Computed values

monoclinic SrBi2O4(100) covered by cubic YIr2(110) by r²SCAN+rVV10 (remark: this method failed a lab check: work of separation) → work per unit area to separate the interface into two free surfaces 1.59 J/m2
P63/mmc Ru(0001) on P63/mmc Tm(0001) by r²SCAN+rVV10 → work per unit area to separate the interface into two free surfaces 4.37 J/m2, smallest cross-interface atomic separation 2.54 Å, work function of Ru minus that of Tm 1.74 eV
cubic Pd(111) covered by cubic NdZn(110), fit 3 by r²SCAN+rVV10 → work per unit area to separate the interface into two free surfaces 4.00 J/m2, smallest cross-interface atomic separation 2.44 Å, work function of NdZn minus that of Pd -1.86 eV
Mo(110) on a CaTiO3(001) (orthorhombic perovskite type) substrate by r²SCAN+rVV10 (remark: this method failed a lab check: a work of adhesion's change between two substrates) → reversible work per unit area to separate the interface into two free surfaces 1.96 J/m2, interfacial work of adhesion (bounded above by 2γ of the metal) 1.96 J/m2, contact angle 115 degrees